InSbSe in Cm | r2SCAN+rVV10 and r2SCAN | maximum longitudinal piezoelectric stress coefficient: 0.83 C/m2 | highest longitudinal piezoelectric charge constant d: 25.8 pC/N | max. shear d coefficient: 23.9 pC/N | magnitude of the hydrostatic piezoelectric strain constant: 16.6 pC/N | largest longitudinal piezoelectric voltage constant: 175 mV m/N | max. thickness-mode k²: 11.2 %